With r²SCAN, we obtain for Cu13Ge2 in No. 2 an elastic constant (C44) of 35.9 GPa, an elastic constant (C55) of 55.8 GPa, an elastic constant (C66) of 43.8 GPa, an elastic constant (C14) of -0.3 GPa, an elastic constant (C15) of -0.5 GPa and an elastic constant (C16) of -26.5 GPa.

Calculations on Pd2SbSc in No. 139 with r²SCAN yield a permittivity at 633 nm (ε1) of 0.95 and a permittivity at 633 nm (ε2) of 25.

Calculations on the (110) facet of CaO2 (calcium peroxide) in No. 33 (O-terminated, with O and CaO beneath) with r²SCAN yield an outer atoms move out from slab middle (O) of -0.25 Å.

Calculations on CrN(100) with a MoSi2(101) overlayer with r²SCAN+rVV10 yield a shortest distance across of 1.81 Å and an interface dipole of 1.05 eV.